{"compound": "intermetallic MgPdAg", "space_group": "Cm, No. 8", "method": "r²SCAN", "mean interband ε2 from 800 to 2500 nm": 28}
{"compound": "hafnium titanium boride (HfTiB3)", "space_group": "Cmcm, No. 63", "method": "r²SCAN", "mean interband ε2 from 800 to 2500 nm": 24}